Simulation summary

Q: What does HSE06 give for CuBe2AlSe4 [I-4]?
A: The conventional cell volume is 308.5 Å³ and the number of atoms in the cell is 16.

Task: estimate the AM05 result for SrAu2Al3 [P6/mmm].
Answer: cell volume 117.7 Å³, number of formula units Z 1 and volume per atom 19.61 Å³

Q: What does r2SCAN give for Ti2Nb5B [Cmcm]?
A: The volume of the unit cell is 513.9 Å³ and the number of formula units Z is 4.

Task: estimate the PBE result for lutetium orthoarsenate [Cmcm].
Answer: unit cell volume 349.7 Å³ and number of atoms in the cell 24